Within HSE, AgSbTe₂ (Cmmm) is found to have a unit cell volume of 222.5 Å³ and a number of formula units Z of 2.